Computed values

[SevenNet-l3i5 (machine-learned potential)] barium monoaluminate (Ama2, no. 40): cell volume = 430.6 Å³, number of atoms in the cell = 28
[SevenNet-l3i5 (machine-learned potential)] ScGaO3 (C2/c, no. 15): cell volume = 485.2 Å³, number of atoms in the cell = 40, volume per atom = 12.13 Å³
[r²SCAN+rVV10] ZrSnSe3 (Pnma, no. 62): cell volume = 542.4 Å³, number of formula units Z = 4
[DFT (r2SCAN)] CdZrSi2O7 (C2): cell volume = 272.1 Å³, number of atoms in the cell = 22, volume per atom = 12.37 Å³
[MACE-MPA-0 (machine-learned potential)] Lu4O3S3 (Pm, no. 6): cell volume (10 atoms) = 184.4 Å³
[r²SCAN+U] CsCrPuO6 (Imma): cell volume (Z = 4) = 554.8 Å³
[DFT (PBEsol)] Na2AgI3 (P-3m1, no. 164): cell volume (Z = 1) = 183.7 Å³
[TM] Nb4Mn4Ni4Tl3Ga (P-43m, no. 215) (remark: not the ground state; doubtful): cell volume (16 atoms) = 236.1 Å³